DFT results

formula	space group	observed	theory	result
cubic UCo	I213, cubic	density 15.37 g/cm³ (body-centered cubic)	r²SCAN	energy above the convex hull 0.0 meV atom⁻¹; cohesive energy 5.22 eV per atom; DOS at the Fermi level 0.84 per eV per atom; unrenormalized Sommerfeld coefficient γ0 3.94 mJ/(mol K²); theoretical density 16.09 g cm⁻³; heat of formation with spin-orbit effects included -0.173 eV per atom
orthorhombic CaPdAs2	Cmcm, orthorhombic	-	r²SCAN	energy above the convex hull 70 meV atom⁻¹; cohesive energy 3.77 eV per atom; DOS at the Fermi level 0.33 per eV per atom; unrenormalized Sommerfeld coefficient γ0 3.12 mJ/(mol K²); theoretical density 5.90 g cm⁻³
Sr6RhPt2	P-31m	-	r²SCAN	energy above the convex hull 47 meV atom⁻¹; cohesive energy 3.57 eV per atom; DOS at the Fermi level 0.45 per eV per atom; unrenormalized Sommerfeld coefficient γ0 9.63 mJ/(mol K²); theoretical density 5.13 g cm⁻³; heat of formation with spin-orbit effects included -0.466 eV per atom
tetragonal La2MgZr	P4/mmm, tetragonal	-	r²SCAN	energy above the convex hull 130 meV atom⁻¹; cohesive energy 3.75 eV per atom; DOS at the Fermi level 1.05 per eV per atom; unrenormalized Sommerfeld coefficient γ0 9.92 mJ/(mol K²); theoretical density 5.45 g cm⁻³
monoclinic Cr2TiTe4	C2/m, monoclinic	-	r2SCAN+rVV10	energy above the convex hull 0.0 meV atom⁻¹; cohesive energy 3.81 eV per atom; DOS at the Fermi level 0.17 per eV per atom; unrenormalized Sommerfeld coefficient γ0 2.87 mJ/(mol K²); theoretical density 6.30 g cm⁻³; heat of formation with spin-orbit effects included -0.602 eV per atom
PtCuAg	P3m1	-	r²SCAN	energy above the convex hull 71 meV atom⁻¹; cohesive energy 4.20 eV per atom; DOS at the Fermi level 0.35 per eV per atom; unrenormalized Sommerfeld coefficient γ0 2.46 mJ/(mol K²); theoretical density 13.81 g cm⁻³; heat of formation with spin-orbit effects included -0.043 eV per atom
CaLaRh4Ge4	P4/mmm	-	r²SCAN	energy above the convex hull 7 meV atom⁻¹; cohesive energy 5.24 eV per atom; DOS at the Fermi level 0.45 per eV per atom; unrenormalized Sommerfeld coefficient γ0 10.6 mJ/(mol K²); theoretical density 8.01 g cm⁻³
Y4RhZn3	P4/mmm	-	r²SCAN	energy above the convex hull 12 meV atom⁻¹; cohesive energy 3.80 eV per atom; DOS at the Fermi level 0.70 per eV per atom; unrenormalized Sommerfeld coefficient γ0 13.28 mJ/(mol K²); theoretical density 6.20 g cm⁻³